| formula | space group | method | result |
|---|---|---|---|
| SrMgPt2Zn2 | P-3m1 | r2SCAN | ⟨V_Bader⟩(Sr) 19.6 Å3; ⟨V_Bader⟩(Mg) 5.8 Å3; ⟨V_Bader⟩(Pt) 30.6 Å3; ⟨V_Bader⟩(Zn) 16.3 Å3 |
| double perovskite Ba₂ILiO₆ | - | r2SCAN | ⟨V_Bader⟩(Li) 3.4 Å3; ⟨V_Bader⟩(Ba) 21.9 Å3; ⟨V_Bader⟩(I) 8.2 Å3; ⟨V_Bader⟩(O) 13.7 Å3 |
| Br₃CoRb | P6₃/mmc | r2SCAN+U+rVV10 | ⟨V_Bader⟩(Rb) 29.0 Å3; ⟨V_Bader⟩(Co) 11.2 Å3; ⟨V_Bader⟩(Br) 34.9 Å3 |
| CeN₂PaSe | I4mm | r2SCAN | ⟨V_Bader⟩(Ce) 18.9 Å3; ⟨V_Bader⟩(Pa) 18.6 Å3; ⟨V_Bader⟩(N) 12.6 Å3; ⟨V_Bader⟩(Se) 31.5 Å3 |